Computed values

crystal; method; remark; result
melt-quenched amorphous 63ZrO2–29SiO2–8HfO2 (mol%); r²SCAN+rVV10; "a learned potential made the glass; this method failed its lab check; its conductivities tend to be low"; "AF thermal conductivity at 100 K 0.417 W m-1 K-1; AF thermal conductivity at 150 K 0.589 W m-1 K-1; AF thermal conductivity at 200 K 0.714 W m-1 K-1; AF thermal conductivity at 250 K 0.803 W m-1 K-1; AF thermal conductivity at 400 K 0.949 W m-1 K-1; AF thermal conductivity at 500 K 0.997 W m-1 K-1"
melt-quenched amorphous Sb20Ge14Se66; r²SCAN+rVV10; "a learned potential made the glass; this method failed its lab check; its conductivities tend to be low"; "AF thermal conductivity at 100 K 0.131 W m-1 K-1; AF thermal conductivity at 150 K 0.138 W m-1 K-1; AF thermal conductivity at 200 K 0.141 W m-1 K-1; AF thermal conductivity at 250 K 0.143 W m-1 K-1; AF thermal conductivity at 400 K 0.145 W m-1 K-1; AF thermal conductivity at 500 K 0.145 W m-1 K-1"
melt-quenched amorphous C81H19 (mass density 2.206 g cm⁻³); r²SCAN+rVV10; "a learned potential made the glass; this method failed its lab check; its conductivities tend to be low"; AF thermal conductivity at 600 K 2.28 W m-1 K-1
melt-quenched amorphous 90.5In2O3–9.5SnO2 (mol%); r²SCAN+rVV10; "a learned potential made the glass; this method failed its lab check; its conductivities tend to be low"; AF thermal conductivity at 600 K 0.909 W m-1 K-1